DFT results

## inverse perovskite La3InO, spin-orbit: if heavy
r²SCAN with the coupling to phonons results
Sommerfeld constant from r2SCAN with any spin-orbit coupling correction included: 7.89 mJ/(mol K²)

## MoGa12 (space group Im-3m)
r²SCAN with the coupling to phonons results
Sommerfeld constant from r2SCAN with any spin-orbit coupling correction included: 4.62 mJ/(mol K²)